At the PBE level, CeNi4Al (Cmmm) shows a unit cell volume of 173.2 Å³ and a number of atoms in the cell of 12.

At the LDA level, Cu2HgGeS2Te2 (Fmm2) shows a unit cell volume (Z = 4) of 738.2 Å³.

According to r²SCAN, AgGaSi2As2P2 (C2) has a unit cell volume (Z = 2) of 333.4 Å³.

According to r2SCAN+SOC, MgTiIrAl (F-43m) has a unit cell volume of 240.0 Å³ and a number of atoms in the cell of 16.

At the r²SCAN level, Fe3Co4 (#139) shows a unit cell volume of 158.5 Å³ and a number of atoms in the cell of 14.

At the r²SCAN level, TaWB2 (#26) shows a unit cell volume of 86.08 Å³ and a number of atoms in the cell of 8.

According to PET-OMat-S (machine-learned potential), CsRb4Ca2As3 (#139) has a unit cell volume of 762.5 Å³ and a number of atoms in the cell of 20.

According to r²SCAN, RbAu2Pb2 (C2/m) has a unit cell volume (Z = 2) of 309.1 Å³.